Simulation summary

Calculations on orthorhombic ZnHg3Se2Te2 [Amm2] with r²SCAN yield a volume of the unit cell of 490.2 Å³, a number of formula units Z of 2 and a volume per atom of 30.64 Å³.
Calculations on rhombohedral Mn3GeO6 [R3] with PBE yield a volume of the unit cell (hexagonal axes) of 313.2 Å³ and a number of atoms in the cell of 30.
Calculations on R8 Si [R-3] with PBE yield a volume of the unit cell (hexagonal axes, 24 atoms) of 438.8 Å³.
With PBEsol, we obtain for tetragonal Pt10GaTiP2 [I4/mmm] a volume of the unit cell (28 atoms) of 417.7 Å³.
Calculations on Cs2AgSbCl6 double perovskite [Fm-3m] with AM05 yield a volume of the unit cell of 1221 Å³, a number of atoms in the cell of 40 and a volume per atom of 30.53 Å³.
Calculations on hcp Ni with revPBE yield a volume of the unit cell of 22.30 Å³, a number of atoms in the cell of 2 and a volume per atom of 11.15 Å³.
Calculations on tetragonal Ga2AlGe [P4/mmm] with PBEsol yield a volume of the unit cell of 70.03 Å³, a number of formula units Z of 1 and a volume per atom of 17.51 Å³.
With OFR2, we obtain for tetragonal AuTi2H2 [I4/mmm] a volume of the unit cell of 107.7 Å³ and a number of formula units Z of 2.